Computed values

| formula | symmetry | case | theory | mean isomer shift δ (vs. α-Fe) [mm/s] |
|---|---|---|---|---|
| CsFe4HC13O13 | Cc, No. 9 | 57Fe Mössbauer effect | r2SCAN+rVV10 | -0.18 |